First-principles data

Task: estimate the r2SCAN meta-GGA result for Cu$_{2}$HgTiTe$_{4}$ (I$\bar{4}$2m).
Answer: volume of the conventional unit cell (Z = 2) 463.0 Å³

Task: estimate the DFT-LDA result for MgLaNi$_{2}$Ga$_{2}$ (P$\bar{3}$m1).
Answer: unit cell volume (6 atoms) 102.0 Å³

Q: What does DFT (PBE) give for Pb$_{4}$(BO$_{3}$)$_{2}$(SO$_{4}$) (P2$_{1}$/c)?
A: The cell volume (Z = 4) is 1059 Å³.

Task: estimate the GFN1-xTB (tight binding) result for InGa$_{4}$P$_{3}$As$_{2}$ (I$\bar{4}$m2).
Answer: unit cell volume 470.2 Å³ and number of formula units Z 2

Q: What does r2SCAN meta-GGA give for AlTi$_{36}$N$_{40}$ (P4mm)?
A: The volume of the conventional unit cell (77 atoms) is 769.2 Å³ and the volume per atom is 9.990 Å³.

Task: estimate the DFT (PBEsol) result for Ga$_{5}$N$_{2}$PAs$_{2}$ (R3m).
Answer: cell volume (hexagonal axes, Z = 3) 521.4 Å³

Q: What does r²SCAN+U+rVV10 give for K$_{2}$MnBr$_{4}$Cl$_{2}$ (C2/m)?
A: The volume of the unit cell (Z = 2) is 497.2 Å³.

Task: estimate the DFT (PBEsol) result for Hf$_{2}$Ir$_{2}$Co$_{2}$InGa (P$\bar{4}$m2).
Answer: unit cell volume 122.0 Å³ and number of atoms in the cell 8

Q: What does HSEsol give for Ba$_{2}$B$_{10}$O$_{17}$ (P$\bar{1}$) (remark: it relaxed far from the starting structure)?
A: The unit cell volume (58 atoms) is 616.5 Å³ and the volume per atom is 10.63 Å³.

Task: estimate the r2SCAN meta-GGA result for Cs2KScI6 (Fm-3m, No. 225).
Answer: cell volume (Z = 4) 1920 Å³

Task: estimate the HSE06 hybrid DFT result for Ba$_{2}$YZrO$_{6}$ (C2/m).
Answer: unit cell volume 316.3 Å³, number of formula units Z 2 and volume per atom 15.81 Å³

Task: estimate the r²SCAN+D3(BJ) result for Cu$_{8}$Ge (I4/mmm).
Answer: cell volume 208.1 Å³ and number of atoms in the cell 18

Task: estimate the r²SCAN+U result for Ba$_{3}$MgFe$_{2}$O$_{9}$ (P$\bar{3}$m1).
Answer: cell volume V 188.1 Å³, number of formula units Z 1 and volume per atom 12.54 Å³

Q: What does PET-OMat-S (machine-learned potential) give for YScO$_{3}$ (P3m1)?
A: The cell volume V (5 atoms) is 62.91 Å³.

Q: What does HSE06 hybrid DFT give for Sc$_{2}$Se$_{2}$S (Pmmm)?
A: The cell volume V (Z = 2) is 236.5 Å³.

Task: estimate the PET-MAD-S 1.6 (machine-learned potential) result for GaAlAs$_{2}$ (Cm).
Answer: unit cell volume 549.6 Å³ and number of formula units Z 6

Q: What does HSE06 hybrid DFT give for MgCd$_{3}$Te$_{4}$ (Amm2)?
A: The unit cell volume is 561.3 Å³ and the number of formula units Z is 2.

Task: estimate the DFT-LDA result for KLaSn$_{2}$O$_{6}$ (P4/mmm).
Answer: unit-cell volume 130.5 Å³ and number of formula units Z 1

Q: What does AM05 give for Sc$_{2}$AlCo$_{3}$ (R$\bar{3}$m)?
A: The unit cell volume (hexagonal axes, 18 atoms) is 247.0 Å³.

Task: estimate the PET-MAD-S 1.6 (machine-learned potential) result for Ga$_{2}$AlN$_{2}$P (P3m1).
Answer: unit-cell volume 81.95 Å³ and number of formula units Z 1

Q: What does TPSS give for NaCl-type InAs?
A: The volume of the conventional unit cell (Z = 4) is 186.5 Å³.

Q: What does r2SCAN meta-GGA give for ZrCu$_{2}$P$_{2}$ (P$\bar{3}$m1)?
A: The cell volume V (5 atoms) is 77.00 Å³.

Task: estimate the r²SCAN+rVV10 result for Ba$_{2}$MgCu$_{2}$ (R$\bar{3}$m).
Answer: unit cell volume (hexagonal axes) 502.6 Å³ and number of formula units Z 3

Q: What does r2SCAN meta-GGA give for Pb$_{2}$SbTe (R$\bar{3}$m)?
A: The unit cell volume (hexagonal axes, Z = 3) is 396.8 Å³.